Simulation summary

- InSiTe₃ (space group R-3), temperature: 600, bands: hse06, carriers: electrons, doping: 19: strained cells' stresses (r2SCAN+rVV10) longitudinal elastic constant cl (input to AMSET) 47 GPa